According to r2SCAN, Sc2MgRuC in P4/mmm has a single-crystal elastic constant C11 of 241 GPa, a single-crystal elastic constant C12 of 22.1 GPa, a single-crystal elastic constant C13 of 64.6 GPa, a single-crystal elastic constant C33 of 393 GPa, a single-crystal elastic constant C44 of 69.9 GPa and a single-crystal elastic constant C66 of 45.3 GPa.
According to r2SCAN+rVV10, Ca$_4$SnSe$_5$ in #12 has a single-crystal elastic constant C11 of 90.8 GPa, a single-crystal elastic constant C12 of 40.5 GPa, a single-crystal elastic constant C13 of 31.8 GPa, a single-crystal elastic constant C22 of 96.3 GPa, a single-crystal elastic constant C23 of 23.5 GPa and a single-crystal elastic constant C33 of 107 GPa.